Calculated properties

compound  space group  functional  optical anisotropy Δn  refractive index
tetragonal ordered Mg₀.₅Zn₀.₅Te  P4̄m2  HSEsol, of the electrons alone, at long wavelengths  0.027  2.482
triclinic Li₅Al₃B₂Te₁₀  P1  B3LYP, of the electrons alone, at long wavelengths  0.202  2.264